First-principles data

When Au3SbSe4 [P-1] is calculated with r2SCAN+rVV10, the conventional cell volume is 784.3 Å³ and the number of formula units Z is 4. When antifluorite dirubidium selenide [Fm-3m] is calculated with WC, the conventional cell volume is 502.9 Å³ and the number of atoms in the cell is 12. When monoclinic NaSmP2S6 [P2_1/c] is calculated with PBE0, the cell volume V (40 atoms) is 902.0 Å³. When cubic Cs2RbAsF6 [Fm-3m] is calculated with LDA, the unit-cell volume is 775.3 Å³, the number of formula units Z is 4 and the volume per atom is 19.38 Å³.